Calculated properties

Within MACE-MPA-0 (machine-learned potential), GaAl3P3As in Pm is found to have a unit cell volume of 171.7 Å³ and a number of atoms in the cell of 8.
Within r2SCAN, BaPuN2 in R-3m is found to have a unit cell volume (hexagonal axes) of 214.9 Å³ and a number of atoms in the cell of 12.
Within optB88-vdW, Pt2NiGa in P4/mmm is found to have a unit cell volume of 56.62 Å³ and a number of formula units Z of 1.
Cs2Sb in Pnma was studied in PBE0, where its unit cell volume (Z = 8) equals 1195 Å³.
Within AM05, W3Cr5 in P4/mmm is found to have a unit cell volume of 103.4 Å³ and a number of formula units Z of 1.
Within HSE06, GeHf2Te3 in P-3m1 is found to have a unit cell volume of 153.2 Å³ and a number of formula units Z of 1.
Pb2ZrTiO6 in P4/mmm was studied in MACE-MPA-0 (machine-learned potential), where its unit cell volume (10 atoms) equals 137.0 Å³.
Within LDA, Pt3Ag2 in C2/m is found to have a unit cell volume (Z = 2) of 151.9 Å³ and a volume per atom of 15.19 Å³.
Hf3SnN in Cmcm was studied in PBEsol, where its unit cell volume (20 atoms) equals 344.2 Å³.
CoTeO3 in Pnma was studied in HSE06, where its unit cell volume (20 atoms) equals 241.8 Å³.
ScSbSe2Te in R3m was studied in LDA, where its unit cell volume (hexagonal axes, 15 atoms) equals 386.4 Å³.
Within r2SCAN, Sc2Ni2Sn in P4/mbm is found to have a unit cell volume (Z = 2) of 168.3 Å³.